1. Al3Co2PdZr3 (P-62m): PBEsol unit cell volume 144.1 Å³, number of formula units Z 1
2. AlGa3P4 (I-42m): r²SCAN unit cell volume 325.4 Å³, number of formula units Z 2